First-principles data

BC8 C; SCC-DFTB (tight binding); unit cell volume (16 atoms) 89.61 Å³
Mo3Rh (Pm-3n); PET-MAD-S 1.6 (machine-learned potential); unit cell volume (Z = 2) 121.6 Å³
PbGe₅C₂ (P3m1, #156); DFT (LDA); unit cell volume 156.7 Å³; number of formula units Z 1; volume per atom 19.59 Å³
c-ZrO₂; DFT-HSE06; unit cell volume 130.3 Å³; number of atoms in the cell 12
Hf3Nb2Ga3Si (P63/mcm); DFT-r2SCAN; unit cell volume 315.4 Å³; number of atoms in the cell 18
Sc5Mg2Rh2Pd (P4/mbm); DFT-r2SCAN; unit cell volume (Z = 2) 410.4 Å³
Li₃Ti₈O₁₆ (lithium titanium oxide) (P4̄m2, #115); GFN1-xTB (tight binding); unit cell volume (Z = 1) 231.6 Å³; volume per atom 8.580 Å³
Tl3Al3Se4Te2 (Cm); rVV10; unit cell volume (24 atoms) 747.2 Å³